r2SCAN run on tetragonal Al14 Ti1 [P42/mnm, tetragonal] finished: unit cell volume (30 atoms) = 488.1 Å³
HSE03 run on tetragonal B1 C1 In2 Ni2 Rh4 [I4/mmm, tetragonal] finished: unit cell volume (Z = 2) = 258.2 Å³
SevenNet-l3i5 (machine-learned potential) run on orthorhombic strontium carbonate [Pnma, orthorhombic] finished: volume of the unit cell (Z = 4) = 298.7 Å³, volume per atom = 14.94 Å³
r2SCAN run on monoclinic Al1 Br6 Sc1 [C2, monoclinic] finished: cell volume = 487.7 Å³, number of formula units Z = 2
BLYP run on C15 YFe2 finished: cell volume V (Z = 8) = 399.6 Å³, volume per atom = 16.65 Å³
r2SCAN+rVV10 run on triclinic K1 Sb1 Se2 [P-1, triclinic] finished: unit cell volume (16 atoms) = 483.5 Å³
r2SCAN+U run on triclinic Cu7 La8 O19 [P-1, triclinic] finished: unit-cell volume = 444.4 Å³, number of atoms in the cell = 34
r2SCAN run on cubic Hg1 S4 Y2 [Fd-3m, cubic] finished: unit-cell volume (Z = 8) = 1432 Å³
r2SCAN+rVV10 run on triclinic Cu1 O7 Ta1 W1 [P1, triclinic] finished: cell volume (Z = 3) = 384.6 Å³
r2SCAN+U+rVV10 run on monoclinic copper(II) diselenite [C2/c, monoclinic] finished: unit cell volume (32 atoms) = 431.4 Å³, volume per atom = 13.48 Å³
PBEsol run on orthorhombic C2 Ni1 Y1 [Amm2, orthorhombic] finished: volume of the unit cell (Z = 2) = 94.54 Å³, volume per atom = 11.82 Å³
r2SCAN run on cubic Nb1 Re2 V1 [Fm-3m, cubic] finished: unit-cell volume = 240.7 Å³, number of atoms in the cell = 16
r2SCAN+rVV10 run on trigonal Bi2 Li2 Na1 Pu1 [P-3m1, trigonal] finished: unit cell volume (Z = 1) = 148.3 Å³, volume per atom = 24.72 Å³
r2SCAN+rVV10 run on rock-salt YS [Fm-3m] finished: cell volume V (8 atoms) = 167.2 Å³
r2SCAN run on ScTi2Tc2 [R-3m] finished: unit cell volume (hexagonal axes, Z = 3) = 244.5 Å³
PBE run on tetragonal C1 N1 Zr2 [P4/mmm, tetragonal] finished: conventional cell volume = 50.56 Å³, number of formula units Z = 1